Crystal  Space group  Functional  Result
RbReCl6  R-3  PBEsol  cell volume V (hexagonal axes) 629.4 Å³; number of formula units Z 3
Ga4PAs2Sb  P-4m2  TPSS  cell volume V 192.2 Å³; number of formula units Z 1; volume per atom 24.02 Å³
KFr3Br4  Cmmm  PBEsol  cell volume V 734.9 Å³; number of formula units Z 2
Mg2Cd3Se2Te3  R3m  PBEsol  cell volume V (hexagonal axes, 30 atoms) 936.8 Å³
Pd4AgTe  P21/m  r2SCAN  cell volume V (Z = 2) 205.3 Å³
VZrHf2N4  Pmm2  PET-MAD-S 1.6 (machine-learned potential)  cell volume V 87.83 Å³; number of atoms in the cell 8
TbB3O6  Ibam  r2SCAN  cell volume V (40 atoms) 394.0 Å³
Os3Nb  Pm-3m  PET-OMat-S (machine-learned potential)  cell volume V 61.04 Å³; number of atoms in the cell 4; volume per atom 15.26 Å³
SnPt2Si2  P6_3/mmc  PBEsol  cell volume V (10 atoms) 175.1 Å³; volume per atom 17.51 Å³
TlLiCl3  Fm-3m  rSCAN  cell volume V 1342 Å³; number of formula units Z 8
NaCl-type WN  -  OFR2  cell volume V 81.38 Å³; number of formula units Z 4; volume per atom 10.17 Å³
Hf2BC  Amm2  r²SCAN+SOC  cell volume V (Z = 2) 96.96 Å³
CuLi5S3  I-4m2  r2SCAN  cell volume V (Z = 2) 267.7 Å³; volume per atom 14.87 Å³
Au2BrCl  I4_1md  SevenNet-0 (machine-learned potential)  cell volume V 482.4 Å³; number of atoms in the cell 16
BaFe9Sn4  I4/mcm  PBE  cell volume V (Z = 4) 939.1 Å³; volume per atom 16.77 Å³
Ir3RuSr8  Pm-3m  PBEsol  cell volume V 362.4 Å³; number of atoms in the cell 12
Hf15Zn16PbO48  R3  r2SCAN  cell volume V (hexagonal axes) 2779 Å³; number of formula units Z 3
La5Sc3Sb8  R-3m  PET-OMAD-S+D3(BJ) (machine-learned potential)  cell volume V (hexagonal axes) 1389 Å³; number of atoms in the cell 48; volume per atom 28.93 Å³
Al2Cu3YO6  C2/m  r2SCAN  cell volume V (24 atoms) 275.8 Å³
Sc3Y2SiTe5  C2/m  r2SCAN  cell volume V 631.3 Å³; number of formula units Z 2
V2HfN  P4/nmm  PET-OMAD-S (machine-learned potential)  cell volume V (Z = 2) 99.73 Å³
HfSc2Cs2Te6  C2/m  r²SCAN+rVV10  cell volume V (22 atoms) 820.2 Å³; volume per atom 37.28 Å³
Sn3SiGe4  Amm2  PET-MAD-S 1.6 (machine-learned potential)  cell volume V 433.5 Å³; number of formula units Z 2
CsCl-type KCl  -  PBEsol+D3  cell volume V (Z = 1) 50.67 Å³
Mo2V3  Fmmm  PBEsol  cell volume V (20 atoms) 275.7 Å³
FrFeF6  R-3m  HSE03  cell volume V (hexagonal axes, Z = 3) 461.0 Å³
BiSrSb  P2_1/m  r²SCAN+rVV10  cell volume V (Z = 2) 195.9 Å³
MnPd9Au2  P4/mmm  BEEF-vdW  cell volume V 193.8 Å³; number of atoms in the cell 12
KSrCl3  P4/mbm  PET-OMAD-S (machine-learned potential)  cell volume V 321.6 Å³; number of atoms in the cell 10
MgNa2SnSSe3  Cm  PBEsol  cell volume V 457.6 Å³; number of atoms in the cell 16
Zn3BeTe4  P-43m  r²SCAN+rVV10  cell volume V 213.0 Å³; number of atoms in the cell 8
AlCu  P4/mmm  PBEsol  cell volume V (Z = 1) 26.01 Å³